First-principles data

## tetragonal silver cadmium iodide (space group I4̄2m)
r2SCAN+rVV10 shifted to the HSE06 gap results
refractive index at long wavelengths: 2.13
electronic permittivity: 4.53
refractive index at 589 nm: 2.23
birefringence at long wavelengths: 0.013
birefringence at 589 nm: 0.016
Abbe number: 13